Sr$_2$Ag$_2$Ge (space group #15) by GGA-PBEsol => unit cell volume (Z = 4) 499.4 Å³, volume per atom 24.97 Å³
CaAuZn2Si (space group I4mm) by HISS => unit cell volume (Z = 2) 189.6 Å³, volume per atom 18.96 Å³
GeSe$_2$ (germanium diselenide) (space group #92) by SevenNet-0 (machine-learned potential) => unit cell volume 353.4 Å³, number of formula units Z 4
NiPt$_4$ (space group #87) by r²SCAN => unit cell volume 145.4 Å³, number of formula units Z 2
AgAlSTe (space group #9) by optB86b-vdW => unit cell volume 407.8 Å³, number of atoms in the cell 16
WMoRuCu (space group #25) by SevenNet-l3i5 (machine-learned potential) => unit cell volume 58.17 Å³, number of formula units Z 1
Mg$_2$SnS$_4$ (space group #164) by GGA-PBEsol => unit cell volume (14 atoms) 300.8 Å³
Ti$_2$InAl (space group #119) by rev-vdW-DF2 => unit cell volume 142.9 Å³, number of formula units Z 2, volume per atom 17.87 Å³
ordered CdTe$_{0.5}$Se$_{0.5}$ (space group #160) by r2SCAN+rVV10 => unit cell volume (hexagonal axes, 12 atoms) 377.0 Å³
BaAl2Ti2O8 (space group P-3) by GGA-PBEsol => unit cell volume 210.7 Å³, number of formula units Z 1
TiMoN$_2$ (space group #164) by GGA-PBEsol => unit cell volume (Z = 1) 38.45 Å³
BaAuSn (space group Pmmm) by GGA-PBEsol => unit cell volume 182.9 Å³, number of atoms in the cell 6, volume per atom 30.48 Å³
SnSiSSe3 (space group P21/m) by rev-vdW-DF2 => unit cell volume 279.6 Å³, number of formula units Z 2
LiBaCoH6 (space group F-43m) by r²SCAN => unit cell volume 413.3 Å³, number of atoms in the cell 36
pyrite-type lead dioxide by vdW-DF3-opt1 => unit cell volume 154.3 Å³, number of atoms in the cell 12
LaBi$_2$Sn$_3$O$_6$Br$_3$ (space group #8) by r²SCAN => unit cell volume 603.2 Å³, number of atoms in the cell 30, volume per atom 20.11 Å³
spinel mercury chromium sulfide by LAK => unit cell volume 1140 Å³, number of formula units Z 8
GdLu$_5$N$_6$ (space group #12) by r²SCAN => unit cell volume (24 atoms) 327.3 Å³
L12 Ni$_3$Pt (space group #221) by MACE-MPA-0 (machine-learned potential) => unit cell volume (Z = 1) 48.85 Å³
SrPbW$_2$O$_8$ (space group #82) by GAM => unit cell volume (Z = 2) 378.0 Å³
Li$_3$Zn (space group #187) by HSE => unit cell volume 69.32 Å³, number of formula units Z 1
CaMg$_2$As$_2$ (space group #164) by HSE => unit cell volume 116.7 Å³, number of atoms in the cell 5
Ti$_5$Mo$_4$ (space group #164) by r2SCAN+SOC => unit cell volume 144.7 Å³, number of atoms in the cell 9
MgLu2O4 (space group I4/mmm) by MACE-MPA-0+D3(BJ) (machine-learned potential) => unit cell volume (14 atoms) 157.4 Å³